Calculations on Hf4TiSn3O16 in P1 with r2SCAN yield a net magnetic moment per f.u. of 0.00 Bohr magnetons.

Calculations on Bi3Te2Cl5 in P3 with r2SCAN+rVV10 yield a magnetic moment per formula unit of 0.00 μB.

With r2SCAN, we obtain for Sr2CoRuO6 in P4/mbm a magnetic moment per formula unit of 5.96 μB.

Calculations on NiPt2Zn in I4/mmm with PBE yield a net magnetic moment of 1.09 μB/formula unit.

Calculations on Ra2CoF6 in I4/mmm with r2SCAN+U yield a net magnetic moment of 0.00 μB per formula unit.

Calculations on K3LiPa2S6 in C2/m with r2SCAN+rVV10 yield a total magnetic moment of 0.00 μB per formula unit.

Calculations on LiOs7Pd2 in P-6m2 with PBE yield a magnetic moment per formula unit of 0.00 μB.

Calculations on HoSb2O4Cl in P4/mmm with revPBE0 (remark: another spin order may be lower) yield a total magnetic moment per formula unit of 4.0 μB.

Calculations on MgGeN2 (magnesium germanium nitride) in Pmc2_1 with HSE06 yield a total magnetic moment per formula unit of 0.00 μB.

With r2SCAN, we obtain for La2Al2Sn in Cmcm a net magnetic moment per f.u. of 0.00 Bohr magnetons.

Calculations on spinel Tm2MgS4 with r2SCAN (remark: 4f moments left out) yield a total spin moment per formula unit of 0.00 μB.

Calculations on Li2MnO2 in Immm with r2SCAN+rVV10 yield a magnetic moment of 0.00 μB per formula unit.

Calculations on Ni10HgAu in C2/m with r2SCAN (remark: another spin order may be lower) yield a total magnetic moment of 6.63 μB/formula unit.

Calculations on Cu3Mo2O9 in P-1 with r2SCAN+U yield a magnetic moment of 0.00 μB per formula unit.

Calculations on Ti4MnIn2Ga in P4/mmm with r2SCAN yield a total magnetic moment of 0.00 μB per formula unit.

With r2SCAN, we obtain for Ag4(SO4)Te in P2_13 a magnetic moment of 0.00 μB per formula unit.

Calculations on ScPtCoCu in Pmmm with WC (remark: another spin order may be lower) yield a magnetic moment of 0.61 μB/formula unit.

With r2SCAN, we obtain for Tb2NiAl6 in I4/mmm (remark: 4f moments left out; the magnetic order is undecided) a total magnetic moment of 0.53 μB/formula unit.

Calculations on TlGeTe2 in C2/m with r2SCAN+rVV10 yield a net magnetic moment of 0.00 μB per formula unit.

Calculations on vacancy-ordered double perovskite Rb2PdCl6 in Fm-3m with HSE06 yield a magnetic moment of 0.00 μB per formula unit.

With r2SCAN+U, we obtain for CsCoF6 in C2/m a magnetic moment of 0.00 μB/formula unit.

Calculations on Cs2I3(HF2) in C2/m with rev-vdW-DF2 yield a total spin moment of 0.00 μB per formula unit.

Calculations on Hf3ZrO8 in P-42m with r2SCAN yield a magnetic moment of 0.00 μB/formula unit.

With r2SCAN, we obtain for WCo7 in P-6m2 a magnetic moment of 8.78 μB/formula unit.